DFT results

Crystal	Space group	Theory	Result
GaTiO3F	P4/m	DFT-r2SCAN	cell volume (24 atoms) 305.3 Å³; volume per atom 12.72 Å³
Nb6VRu	I4/mmm	DFT-r2SCAN	cell volume (16 atoms) 269.3 Å³
TiMoGe$_{4}$	Cmmm	DFT-r2SCAN	cell volume 185.0 Å³; number of formula units Z 2
TaNb3Bi4	Pmm2	PBE+rVV10L	cell volume 184.7 Å³; number of atoms in the cell 8; volume per atom 23.09 Å³